First-principles data

Within r2SCAN meta-GGA, the yttrium zirconium nitride YZr6N8 in Fm-3m is found to have a unit cell volume of 770.4 Å³ and a number of atoms in the cell of 60. the Ti-Ni-Cu compound TiNiCu in Cmcm was studied in DFT (PBEsol), where its unit cell volume equals 148.6 Å³ and its number of atoms in the cell equals 12. HfTiAg2 in P4mm was studied in r2SCAN+SOC, where its unit cell volume equals 72.25 Å³ and its number of formula units Z equals 1. Within r2SCAN meta-GGA, the Zr-Ga compound ZrGa in I4_1/amd is found to have a unit cell volume of 307.5 Å³ and a number of formula units Z of 8. Within MACE-MPA-0 (machine-learned potential), the yttrium tantalum germanide YTaGe2 in Pmc2_1 is found to have a unit cell volume of 154.0 Å³ and a number of atoms in the cell of 8. Within PBE0, the niobium iridium gallium antimonide Nb2Ir2GaSb in I-42d is found to have a unit cell volume (Z = 4) of 449.6 Å³. S in P3_121 was studied in r2SCAN+D3(BJ), where its unit cell volume (3 atoms) equals 74.45 Å³. Within r2SCAN+U, CaLaFeTaO6 in Pc is found to have a unit cell volume (Z = 2) of 252.0 Å³. Within HSE06 hybrid DFT, Sr3Fe2O4F2 in I4/mmm is found to have a unit cell volume of 310.2 Å³ and a number of atoms in the cell of 22. the lithium magnesium carbide LiMgC12 in P6/mmm was studied in r2SCAN meta-GGA, where its unit cell volume equals 120.1 Å³, its number of atoms in the cell equals 14 and its volume per atom equals 8.577 Å³. YbH2 in P-62m was studied in r2SCAN meta-GGA, where its unit cell volume equals 97.92 Å³ and its number of atoms in the cell equals 9. Ti3Co3Ge2Si in P-6 was studied in DFT (PBE), where its unit cell volume equals 121.9 Å³ and its number of atoms in the cell equals 9. Within r2SCAN meta-GGA, GeF3 in P4_2/mcm is found to have a unit cell volume of 192.6 Å³ and a number of formula units Z of 4. V6C5 in P3112 was studied in r2SCAN meta-GGA, where its unit cell volume (Z = 3) equals 320.1 Å³. HgAl2Te4 in I-4 was studied in r2SCAN+rVV10, where its unit cell volume (14 atoms) equals 449.8 Å³. Within DFT-LDA, the Ti-Mo-Pt compound TiMo2Pt in F-43m is found to have a unit cell volume of 239.6 Å³ and a number of atoms in the cell of 16. Within rev-vdW-DF2, bcc Si in Im-3m is found to have a unit cell volume of 29.93 Å³ and a number of atoms in the cell of 2. Ag3SbTe4 in I-42m was studied in BEEF-vdW, where its unit cell volume equals 563.2 Å³ and its number of atoms in the cell equals 16. Within r2SCAN meta-GGA, the La-Pd-Pt-Al compound La2Pd4Pt2Al in C2/m is found to have a unit cell volume (Z = 2) of 342.9 Å³ and a volume per atom of 19.05 Å³. Within r2SCAN meta-GGA, KBOF2 in P21/c is found to have a unit cell volume (60 atoms) of 792.6 Å³. the Hf-Fe-Co-Ni compound Hf2FeCo3Ni3 in P1 was studied in r2SCAN meta-GGA, where its unit cell volume (Z = 1) equals 115.0 Å³. Li2Si7O15 in Aem2 was studied in r2SCAN+rVV10, where its unit cell volume (96 atoms) equals 1268 Å³. Within PET-OMat-S (machine-learned potential), the zirconium tungsten telluride ZrWTe8 in P422 is found to have a unit cell volume (Z = 1) of 303.3 Å³. Within r2SCAN+rVV10, Co2Mn2TeSe3 in P-3m1 is found to have a unit cell volume (16 atoms) of 294.1 Å³. Within HSE06 hybrid DFT, the Hf-Co-Ga compound HfCoGa2 in Cmcm is found to have a unit cell volume of 239.4 Å³ and a number of formula units Z of 4. 1T-PdSe2 in P-3m1 was studied in HSE06+D3(BJ), where its unit cell volume (Z = 1) equals 55.64 Å³. PbCd3Se2S2 in Cm was studied in DFT-LDA, where its unit cell volume (Z = 2) equals 420.6 Å³. Rb2SiH4 in P2_1/m was studied in r2SCAN meta-GGA, where its unit cell volume (14 atoms) equals 307.7 Å³. Within DFT (PBEsol), Hg4MnTe4Se in I-4 is found to have a unit cell volume of 642.2 Å³ and a number of atoms in the cell of 20. Within r2SCAN+rVV10, the gadolinium bismuth iodide GdBiI6 in R-3 is found to have a unit cell volume (hexagonal axes) of 1105 Å³, a number of formula units Z of 3 and a volume per atom of 46.04 Å³. GeSi4C5 in R3m was studied in PBEsol+D3, where its unit cell volume (hexagonal axes, 30 atoms) equals 322.0 Å³. Within r2SCAN meta-GGA, the scandium zirconium carbide ScZr3C4 in R-3m is found to have a unit cell volume (hexagonal axes) of 312.5 Å³, a number of formula units Z of 3 and a volume per atom of 13.02 Å³.